1. GaAsO4 (space group Imma): r²SCAN+rVV10, averaged at 300 K mean hole mass 2.46 mₑ